| formula | space group | system | method | remark | formation energy [eV/atom] | measured |
|---|---|---|---|---|---|---|
| Zn2Pt3CdMg2 | Immm | - | rev-vdW-DF2 | doubtful: it includes the strain energy of another functional's geometry | -0.6 | - |
| PtBiO4 | R-3m | - | r²SCAN+rVV10 | - | -0.6 | - |
| AlZn2Pd3 | P-3m1 | - | r2SCAN | - | -0.7 | - |
| PaCoBaO5 | C2/c | - | r²SCAN+U | - | -2.9 | - |
| Al2RuCu | P4/mmm | periodic 3/3 multilayer | HSE06 | doubtful: it includes the strain energy of another functional's geometry | -0.6 | - |
| Al3GaIn2As6 | P31m | - | WC | doubtful: it includes the strain energy of another functional's geometry | -0.3 | - |
| AlCuPt4 | Cmmm | - | PBEsol | - | -0.5 | - |
| Zr3N | Cmme | - | r2SCAN | - | -1.0 | - |
| ordered LaMg0.5Zn1.5 | P-3m1 | - | r2SCAN | - | -0.3 | - |
| ZnYCsSe3 | Cmcm | - | r²SCAN+rVV10 | - | -1.7 | - |
| Hf2Ti2Se3S5 | P1 | - | LDA | doubtful: it includes the strain energy of another functional's geometry | -1.6 | - |
| uranium(VI) oxide | P-3m1 | - | r²SCAN+rVV10 | - | -3.1 | UO3 (orthorhombic): formation enthalpy = -1223.8 kJ/mol (298 K) |
| Sn4TaTi | I4/mcm | - | r2SCAN | - | -0.1 | - |
| ZrHf5B3N2 | P1 | - | PBEsol | - | -1.1 | - |
| PbAsO2Cl | P2_12_12_1 | - | r2SCAN | - | -1.4 | - |
| Sr2C3 | Fdd2 | - | r2SCAN | - | -0.2 | - |
| Ga2Cs2As2O | C2/m | - | SCAN+rVV10 | - | -1.0 | - |
| SnFe4Ti3 | P4/mmm | - | HSE06 | doubtful: it includes the strain energy of another functional's geometry | 0.2 | - |
| Ti5Co6In | Cmmm | - | r2SCAN | - | -0.4 | - |
| AuCa2Sr2 | C2/m | - | r2SCAN | - | -0.3 | - |
| pyrite-type palladium diarsenide | - | - | LDA | - | -0.4 | - |
| Zn3HfS5 | Pm | - | r²SCAN+rVV10 | - | -1.2 | - |
| Zr2Hf2CN3 | P3m1 | - | SevenNet-l3i5 (machine-learned potential) | - | -1.5 | - |
| ScY2La3O9 | P3m1 | - | r2SCAN | - | -3.7 | - |
| beryllium telluride | Fm-3m | - | MS1 | - | 0.1 | - |
| TaW3N4 | Pm | - | PET-MAD-S 1.6 (machine-learned potential) | - | -0.3 | - |
| Ir3Pd13Sb16 | P-3m1 | - | r2SCAN | - | -0.4 | - |
| BiCa3As | Pmmn | - | r²SCAN+rVV10 | - | -1.2 | - |
| NiCuTe | F-43m | - | PBEsol | - | -0.1 | - |
| vacancy-ordered double perovskite CrCs2I6 | Fm-3m | - | r²SCAN+U+rVV10 | - | -1.0 | - |
| Ag2ZnSc | P4mm | - | r²SCAN+SOC | - | -0.2 | - |
| Tl3CuNb2Se12 | P21/c | - | HSEsol | - | -0.5 | - |